crystal & space group & theory & phosphorus K-edge XANES linear dichroic signal [Mb] & energy of the first P K-edge peak below the conduction band minimum (BSE) [eV] \\
\hline
TlHPO$_3$ & P2$_1$/c & BSE on r²SCAN & 0.52 & 0.4 \\